DFT results

Sc3Pd2 in P4/mbm, (100) surface, 10.9 Å film; MS1; computed band gap: 0.00 eV
K2Li2HfS4 in C2/m; hybrid DFT (HSE06); computed band gap: 2.42 eV
ordered CuGaTe$_{0.5}$S$_{1.5}$ in C2, no. 5; hybrid DFT (HSE06); computed band gap: 1.77 eV
Bi2FeO6 in P42/mnm; DFT (r2SCAN); computed band gap: 0.00 eV